{"compound": "NaAlTe2", "space_group": "I4/mcm", "method": "an optimally tuned hybrid (PBE-based)", "tuned share of exact exchange at short range [%]": 36.2, "spread of the Wannier function that it's tuned on [Å²]": 2.93}
{"compound": "HgAg2GeTe2Se2", "space_group": "C2, no. 5", "method": "an optimally tuned hybrid (PBE-based)", "tuned share of exact exchange at short range [%]": 27.4, "spread of the Wannier function that it's tuned on [Å²]": 3.51}